Simulation summary

Crystal & Symmetry & Functional & Remark & Result \\
\hline
NiCoSiO4 & Imma & r2SCAN+U & - & total magnetic moment 0.00 μB per formula unit \\
FeGa$_{2}$Pd$_{4}$Zn & P4/mmm & r2SCAN meta-GGA & - & net magnetic moment 0.00 μB/formula unit \\
Sc3Ni8Zn3Al2 & Pm-3m & r2SCAN meta-GGA & - & net moment 0.00 μB per formula unit \\
Ba$_{2}$CaIrO$_{6}$ & Fm-3m & PW91 & not the ground state & total spin moment 2.79 μB per formula unit \\
CoO$_{9}$Ra$_{3}$Ta$_{2}$ & P-3m1 & r2SCAN+U & - & net moment 0.00 μB/formula unit \\
Nb3Mo18Tc4S47 & P31m & r2SCAN+rVV10 & the magnetic order is undecided & net magnetic moment per formula unit 3.00 μB \\
Np$_{3}$P$_{4}$Zr & Cmmm & r2SCAN meta-GGA & - & magnetic moment 11.49 μB/formula unit \\
wolframite-type GaNbO$_{4}$ & - & r2SCAN meta-GGA & - & net moment 0.00 μB/formula unit \\
Ba$_{2}$C$_{6}$CaN$_{6}$O$_{6}$ & R-3 & r2SCAN meta-GGA & - & net moment per formula unit 0.00 μB \\
Lu3PtAu2In3 & P-62m & r2SCAN meta-GGA & - & net magnetic moment 0.00 μB/formula unit \\
CoO$_{6}$TiY$_{2}$ & P2$_{1}$/c & r2SCAN+U & - & magnetic moment 0.00 μB per formula unit \\
Cd$_{2}$HgMgSe$_{4}$ & I-42m & r2SCAN meta-GGA & - & magnetic moment 0.00 μB per formula unit \\
CuTiW$_{2}$ & P4/nmm & r2SCAN meta-GGA & - & net moment per formula unit 0.00 μB \\
Au$_{3}$Fe$_{2}$Ir$_{4}$ & C2/m & HSE06 hybrid DFT & another spin order may be lower & total magnetic moment 10.17 μB per formula unit \\
Zn2OS & Pna21 & r2SCAN+rVV10 & - & magnetic moment 0.00 μB/formula unit \\
CrN$_{3}$Nb$_{2}$ & P-6m2 & DFT (PBEsol) & another spin order may be lower & net moment per formula unit 1.23 μB \\